DFT results

Q: What does PET-MAD-S 1.6 (machine-learned potential) give for the Ga<sub>2</sub>AlP<sub>2</sub>Sb (010) surface in Imm2 (film 12.0 angstroms in thickness)?
A: The surface formation energy is 0.85 J/m^2.

Q: What does r2SCAN give for the (0001) surface of Ga7N6 in R3m?
A: The surface formation energy is 0.78 J/m^2.

Q: What does r2SCAN give for the SrCu<sub>3</sub>Si<sub>2</sub> (21-31) surface in P6/mmm?
A: The surface formation energy is 0.80 J/m^2.

Task: estimate the r²SCAN+rVV10 result for the (110) surface of MgSiSb2 in I-42d.
Answer: surface formation energy 0.67 J/m^2

Q: What does MACE-MPA-0 (machine-learned potential) give for the (11-20) surface of BaIrNiZn in R3m (4.3 Å film)?
A: The surface formation energy is 0.98 J/m^2.

Task: estimate the r2SCAN result for the CsCl-type YAl (111) surface.
Answer: surface formation energy 1.28 J/m^2

Task: estimate the r²SCAN+rVV10 result for the wurtzite magnesium telluride (11-20) surface (terminated by MgTe over MgTe).
Answer: surface formation energy 0.44 J/m^2

Task: estimate the r²SCAN+rVV10 result for the (01-13) surface of GeSbTe in P3m1.
Answer: surface formation energy 0.42 J/m^2

Task: estimate the r2SCAN result for the Cu<sub>2</sub>CdSiSe<sub>4</sub> (110) surface in Pmn2<sub>1</sub> (terminated by CdSe over CuSe).
Answer: surface formation energy 0.26 J/m^2

Q: What does r2SCAN give for the (011) surface of silver metagermanate (Ag<sub>2</sub>GeO<sub>3</sub>) in P2<sub>1</sub>2<sub>1</sub>2<sub>1</sub>?
A: The surface formation energy is 0.66 J/m^2.

Q: What does r2SCAN give for the CoSn<sub>3</sub> (110) surface in Cmce (terminated by Sn over Sn and Co)?
A: The surface formation energy is 0.72 J/m^2.

Q: What does r²SCAN+rVV10 give for the HgGeSe (001) surface in P2<sub>1</sub>/m?
A: The surface formation energy is 0.33 J/m^2.

Q: What does r²SCAN+rVV10 give for the CsFe<sub>2</sub>Se<sub>3</sub> (110) surface in Cmcm (terminated by Se over Cs)?
A: The surface formation energy is 0.23 J/m^2.

Task: estimate the r2SCAN result for the BaYHO<sub>2</sub> (001) surface in P4/mmm.
Answer: surface formation energy 0.52 J/m^2

Task: estimate the r2SCAN result for the (110) surface of Cu12Al in Im-3.
Answer: surface formation energy 1.66 J/m^2

Task: estimate the MACE-MPA-0 (machine-learned potential) result for the WRh<sub>3</sub> (100) surface in I4/mmm (film 5.7 angstroms in thickness).
Answer: surface formation energy 2.70 J/m^2

Task: estimate the MACE-MPA-0 (machine-learned potential) result for the Sc<sub>2</sub>SnO<sub>2</sub> (100) surface in I4/mmm (film 7.1 angstroms in thickness).
Answer: surface formation energy 0.67 J/m^2

Task: estimate the r²SCAN+rVV10 result for the AgCuTiTe<sub>3</sub> (20-1) surface in C2/m (terminated by Te over Te and TiTe).
Answer: surface formation energy 0.26 J/m^2

Task: estimate the r²SCAN+rVV10 result for the ordered BeGe<sub>0.5</sub>Si<sub>0.5</sub>N<sub>2</sub> (100) surface in I-4.
Answer: surface formation energy 4.03 J/m^2

Q: What does MACE-MPA-0 (machine-learned potential) give for the (11-20) surface of thallium arsenic selenide (Tl<sub>3</sub>AsSe<sub>3</sub>) in R3m (film 4.9 angstroms in thickness)?
A: The surface formation energy is 0.14 J/m^2.

Q: What does r2SCAN give for the half-Heusler MnNiSb (100) surface?
A: The surface formation energy is 1.44 J/m^2.

Task: estimate the r2SCAN result for the LuNi<sub>2</sub>Ge<sub>2</sub> (105) surface in I4/mmm (treated as non-magnetic).
Answer: surface formation energy 1.33 J/m^2

Q: What does r²SCAN+rVV10 give for the ordered GeTe<sub>0.75</sub>Se<sub>0.25</sub> (010) surface in P2/c (terminated by 2 Te over 2 Ge)?
A: The surface formation energy is 0.36 J/m^2.

Q: What does r²SCAN+rVV10 give for the stannite Cu<sub>2</sub>HgGeTe<sub>4</sub> (213) surface?
A: The surface formation energy is 0.50 J/m^2.

Q: What does r2SCAN give for the Ti<sub>5</sub>MoGa<sub>2</sub>H<sub>2</sub> (101) surface in P4/mmm?
A: The surface formation energy is 2.02 J/m^2.

Q: What does r2SCAN give for the AgGa(SeO<sub>4</sub>)<sub>2</sub> (112) surface in C2/m?
A: The surface formation energy is 0.36 J/m^2.

Task: estimate the r²SCAN+rVV10 result for the (10-2) surface of PSe in P21/c.
Answer: surface formation energy 0.15 J/m^2

Task: estimate the HISS result for the (001) surface of tolovkite (IrSbS) in P2<sub>1</sub>3 (film 15.1 angstroms in thickness) (remark: doubtful: it includes the strain energy of another functional's geometry).
Answer: surface formation energy 1.40 J/m^2

Task: estimate the r²SCAN+rVV10 result for the perovskite potassium trifluorozincate (211) surface.
Answer: surface formation energy 0.80 J/m^2

Q: What does r2SCAN give for the RbBa<sub>2</sub>VO<sub>5</sub> (100) surface in I4/mcm?
A: The surface formation energy is 0.56 J/m^2.

Task: estimate the r²SCAN+U result for the (100) surface of LaV(PO4)2 in C2 (ending in O over O).
Answer: surface formation energy 1.04 J/m^2

Task: estimate the r²SCAN+rVV10 result for the (11-1) surface of V2Te9 in C2/c (ending in Te over Te and Te).
Answer: surface formation energy 0.19 J/m^2